Within r2SCAN+rVV10, SnSb7 in Pm is found to have a shear modulus μ of 22.5 GPa, a Young's modulus (Y) of 56.4 GPa, a Poisson coefficient of 0.25, a density ρ of 6.62 g/cm^3, a bulk modulus of 34.6 GPa and a universal elastic anisotropy index of 1.2. Within r2SCAN, Sr2Ca6IrPd in Fm-3m is found to have a shear modulus μ of 15.5 GPa, a Young's modulus (Y) of 39.2 GPa, a Poisson coefficient of 0.26, a density ρ of 3.20 g/cm^3, a bulk modulus of 27.7 GPa and a universal elastic anisotropy index of 0.15. YScTe in P4/nmm was studied in r2SCAN+rVV10, where its shear modulus μ equals 44.8 GPa, its Young's modulus (Y) equals 112 GPa, its Poisson coefficient equals 0.25, its density ρ equals 5.80 g/cm^3, its bulk modulus equals 73.1 GPa and its universal elastic anisotropy index equals 0.93. Within r2SCAN, monoclinic Ba2CaCuGa2F14 in C2/c is found to have a shear modulus μ of 31.0 GPa, a Young's modulus (Y) of 79.7 GPa, a Poisson coefficient of 0.29, a density ρ of 4.84 g/cm^3, a bulk modulus of 62.0 GPa and a universal elastic anisotropy index of 0.16.